Computed values

crystal  space group  system  method  optimal orientation-averaged p-type S²σ from a model fitted to full e-ph matrix elements [μW/(cm K²)]
CaMg$_{2}$Sb$_{2}$  P-3m1  -  a model fitted to full electron-phonon transport (PBEsol, on bands fitted to HSE06's, with spin-orbit coupling)  6.7
zinc telluride  -  carriers: holes  a model fitted to full electron-phonon transport (PBEsol, on bands fitted to HSE06's, with spin-orbit coupling)  14